Computed values

When K$_{3}$SbO$_{4}$ (P$\bar{4}$3n) (biaxial ε$_{∥}$ = -4.5%, (001) plane) is calculated with PBEsol (remark: doubtful), the directionally averaged hole effective mass (harmonic mean) is 4.282 m0.
When YMn3Al3GaO12 (R-3) is calculated with HSE06 (remark: not the ground state), the bulk modulus is 230 GPa.
When Na$_{2}$HgZrSe$_{4}$ (P2/m) is calculated with HSE06, the calculated smallest direct gap is 0.97 eV, the calculated band gap with SOC is 0.87 eV and the calculated smallest direct gap including spin–orbit coupling (SOC) is 0.96 eV.
We ran r2SCAN+rVV10 on Cs$_{3}$Bi$_{2}$Br$_{9}$ perovskite (0001) (against: water) (remark: the crystal distorts in a learned potential) and found that its VBM depth below vacuum (semi-local functional) is 6.26 eV and its surface electron affinity E$_{ea}$ calculated with a semilocal XC functional is 3.50 eV.
When PbZrO$_{4}$ (103) (P$\bar{4}$2$_{1}$m) is calculated with r2SCAN+rVV10 (remark: perhaps lowered by a distortion), the surface energy γ is 1.41 J m-2.
When Bi$_{2}$O$_{2}$Se (11$\bar{1}$) (C2/c) (Se termination above BiO) is calculated with r2SCAN+rVV10, the change in distance of the outermost Se atoms from the slab midplane on relaxation is -0.05 Å.
We ran r2SCAN on Rb$_{4}$Ac$_{3}$PuO$_{8}$ (R$\bar{3}$m) and found that its conduction-band effective mass parallel to the ab plane is 0.45 m0 and its m$_{e}$*[001] is 0.56 m0.
We ran HSE06 on InAsS$_{3}$ (001) (Pnma) (S termination above As, from the bulk band edges) and found that its surface ionization energy is 6.60 eV.
When CaAgZnIn (F-43m) is calculated with r2SCAN, the interband ε$_{2}$ at 0.5 eV is 25, the interband ε$_{2}$ at 0.75 eV is 26, the interband ε$_{2}$ at 1 eV is 27, the interband ε$_{2}$ at 1.25 eV is 38, the interband ε$_{2}$ at 1.5 eV is 45 and the interband ε$_{2}$ at 2 eV is 14.
We ran r2SCAN on GdAl$_{2}$Si$_{2}$ (P$\bar{3}$m1) and found that its shear elastic modulus is 44.4 GPa, its Young modulus is 113 GPa, its negative ratio of transverse to axial strain is 0.27, its theoretical density is 4.38 g/cm^3, its incompressibility K is 81.4 GPa and its A^U is 0.66.
We ran r2SCAN on Ti$_{5}$NbIr$_{2}$ (P$\bar{4}$m2) and found that its g(E$_{F}$) is 0.92 per eV per atom.
We ran r2SCAN on Bi$_{3}$O$_{5}$ (C2/m) and found that its elastic stiffness constant C$_{11}$ is 141 GPa, its elastic stiffness constant C$_{12}$ is 16.7 GPa, its elastic stiffness constant C$_{13}$ is 38.7 GPa, its elastic stiffness constant C$_{22}$ is 153 GPa, its elastic stiffness constant C$_{23}$ is 23.8 GPa and its elastic stiffness constant C$_{33}$ is 163 GPa.
When GaI4K2Rb (P2/m, monoclinic) is calculated with r2SCAN+rVV10, the E_above_hull is 72 meV/atom, the atomisation energy per atom is 2.76 eV per atom, the theoretical density is 3.62 g/cm^3 and the formation enthalpy with spin-orbit coupling is -1.306 eV per atom.
We ran r2SCAN on Nd$_{7}$Sc$_{8}$ThO$_{24}$ (10$\bar{2}$) (Pm) and found that its surface energy γ is 1.27 J m-2.
We ran r2SCAN on interstitial He in TaSi4N7 (P63mc) and found that its E$_{bind}$ (single He interstitial) is -0.10 eV, its volume occupied by a single inserted He atom is 0.3 Å³ and its difference in total cell magnetic moment (with minus without one interstitial He atom) is 0.00 μ_B.
When Mn$_{2}$Pd$_{3}$Au$_{6}$ (C2/m) is calculated with r2SCAN, the calculated band gap is 0.00 eV.
When PaS2I (Pmmn) is calculated with r2SCAN shifted to the HSE06 gap + SOC, the static refractive index n(0) is 2.77, the ion-clamped dielectric constant is 7.68, the n(589 nm) is 3.38, the long-wavelength Δn is 0.203, the birefringence value (Δn) at λ = 589 nm is 0.289 and the direct absorption edge (α = 1 μm⁻¹) is 1.68 eV.
We ran r2SCAN+rVV10 on hexagonal Ti$_{2}$AlC (0001) on a rhombohedral sodium nitrate (11$\bar{2}$0) substrate and found that its minimum atom–atom distance between film and substrate is 1.96 Å and its interfacial dipole energy is 0.37 eV.
We ran r2SCAN on MoPd$_{2}$Pt$_{3}$ (Cmmm) and found that its ε′(633 nm) is -13 and its imaginary relative permittivity (2nk) at 633 nm is 47.
When Rh$_{2}$IrTe$_{6}$ (C2/m) is calculated with r2SCAN, the heat of formation is -0.43 eV per atom.
When Pb2HgSnTe3Se (Pm) is calculated with PBEsol (remark: doubtful: the cell and its end members may not have kept one structure), the Pb$_{2}$HgSnTe$_{4}$–Pb$_{2}$HgSnSe$_{4}$ mixing energy (P2/m endmembers as reference) is 2.070 meV/atom.
When CaPd$_{7}$Te$_{2}$ (I4/mmm) is calculated with r2SCAN, the Ca-site V$_{zz}$ is 0.22 ×10²¹ V/m², the quadrupole asymmetry parameter for calcium is 0.00, the Ca NQCC (absolute value) is 0.222 MHz, the highest ν$_{NQR}$(Ca) is 0.048 MHz, the Te-site V$_{zz}$ is 4.92 ×10²¹ V/m² and the quadrupole asymmetry parameter for tellurium is 0.00.
When Bi2CeLi3Se6 (C2/m, monoclinic) is calculated with r2SCAN, the splitting between the top valence band and the next same-spin band is 0.96 eV and the separation of the valence-band edges of the two spin channels is 0.96 eV.
When BaYPd$_{2}$Al$_{4}$ (Amm2) is calculated with r2SCAN, the Ba-site V$_{zz}$ is -8.78 ×10²¹ V/m², the quadrupole asymmetry parameter for barium is 0.62, the Ba NQCC (absolute value) is 50.1 MHz, the highest ν$_{NQR}$(Ba) is 26.6 MHz, the Y-site V$_{zz}$ is -9.06 ×10²¹ V/m² and the quadrupole asymmetry parameter for yttrium is 0.85.